Simulation summary

orthorhombic AcTaO₄ (Cmc2₁) by r2SCAN+rVV10 -> magnetic moment 0.00 Bohr magnetons per atom